Calculated properties

- orthorhombic MgGa₂PbN₄ (space group Pmm2): PBEsol volume of the conventional unit cell (Z = 1) 105.2 Å³, volume per atom 13.16 Å³
- rhombohedral Ba₂STe (space group R3m): r2SCAN unit cell volume (hexagonal axes) 458.6 Å³, number of atoms in the cell 12
- tetragonal CdHg₃Te₄ (space group I4̄2m): LAK unit cell volume 605.8 Å³, number of formula units Z 2
- Sc3TeSe2 (space group Immm): r2SCAN unit cell volume 265.2 Å³, number of atoms in the cell 12
- hexagonal TaNb₄N₅ (space group P6̄m2): WC volume of the conventional unit cell 107.4 Å³, number of atoms in the cell 10
- LaRuIrSi2 (space group I-4m2): PBEsol volume of the unit cell (10 atoms) 173.0 Å³
- Pt3AgO6 (space group Cmmm): PBEsol unit cell volume (Z = 2) 231.8 Å³, volume per atom 11.59 Å³
- tetragonal BaRhIrSn₂ (space group I4̄m2): r2SCAN+rVV10+SOC volume of the unit cell 237.2 Å³, number of formula units Z 2, volume per atom 23.72 Å³
- delafossite AgInO2 (space group R-3m): SCAN conventional cell volume (hexagonal axes, Z = 3) 175.8 Å³
- Sb2SiO5 (space group Cmc21): LDA volume of the unit cell (Z = 4) 410.9 Å³
- Ir2RhAl8 (space group Immm): PBEsol unit cell volume 326.9 Å³, number of atoms in the cell 22
- hexagonal ZrTa₂B₆ (space group P6/mmm): r2SCAN cell volume (Z = 1) 85.14 Å³